{"compound": "Rb2CuVO4", "space_group": "P21/m", "method": "DFT (r2SCAN)", "unit-cell volume (Z = 2) [Å³]": 297.8, "volume per atom [Å³]": 18.61}
{"compound": "SnGeSeTe", "space_group": "R3m", "method": "MACE-MPA-0 (machine-learned potential)", "unit-cell volume (hexagonal axes, 12 atoms) [Å³]": 343.5}
{"compound": "ordered Mg0.25Cd0.75S", "space_group": "P3m1, no. 156", "method": "HISS", "unit-cell volume (8 atoms) [Å³]": 195.5}
{"compound": "SrHOBr", "space_group": "P6_3mc, no. 186", "method": "DFT (PBEsol)", "unit-cell volume (Z = 2) [Å³]": 156.5}
{"compound": "Hg2ZnSeTe2", "space_group": "P3m1", "method": "DFT (PBEsol)", "unit-cell volume (Z = 1) [Å³]": 182.4, "volume per atom [Å³]": 30.40}
{"compound": "TiSi", "space_group": "R-3m, no. 166", "method": "PET-MAD-S 1.6 (machine-learned potential)", "remark": "doubtful: it relaxed to a cell whose proportions differ from the given one's by over 8%", "unit-cell volume (hexagonal axes) [Å³]": 91.20, "number of formula units Z": 3}
{"compound": "CuAg", "space_group": "P4/nmm, no. 129", "method": "TM", "unit-cell volume (4 atoms) [Å³]": 56.16}
{"compound": "Nb3Ta4C7", "space_group": "R-3m, no. 166", "method": "DFT (PBE)", "unit-cell volume (hexagonal axes, Z = 3) [Å³]": 472.1}